First-principles data

| Crystal | Symmetry | Functional | Plasma frequency [eV] | Rms Fermi velocity [×10⁵ m/s] | Resistivity times mean free path [×10⁻¹⁶ Ω m²] | Lowest plasma frequency [eV] | Highest plasma frequency [eV] | Resistivity times mean free path along best axis [×10⁻¹⁶ Ω m²] |
|---|---|---|---|---|---|---|---|---|
| TiSn2 | I4/mcm | r2SCAN | 4.57 | 7.62 | 18.9 | 4.50 | 4.61 | 18.1 |